Simulation summary

Task: estimate the r2SCAN meta-GGA result for Pt3RhGe4 [Pm].
Answer: number of electrons in occupied 4p states per Ge atom 2.7 and centre of gravity of the occupied Ge 4p states with respect to the Fermi energy -4.48 eV

Q: What does r²SCAN+rVV10 give for PdCs2I2Cl2 [Pmm2]?
A: The mean Bader effective charge Q_B of Cs is 0.84 e, the mean Bader effective charge Q_B of Pd is 0.38 e, the mean Bader effective charge Q_B of I is -0.39 e and the mean Bader effective charge Q_B of Cl is -0.64 e.

Task: estimate the r²SCAN+SOC result for BaNaSbS3 [P2_1/c].
Answer: SOC-induced valence-band spin splitting 0.00 meV, valence-band linear Rashba/Dresselhaus spin-splitting coefficient 0.00 eV Å, magnitude of the conduction-band spin splitting 0.00 meV and SOC-induced spin-splitting parameter α (conduction band) 0.00 eV Å

Task: estimate the HSE06 hybrid DFT result for Mn2BO3F [Pnma].
Answer: maximum absolute site-projected moment within Mn spheres 4.24 Bohr magnetons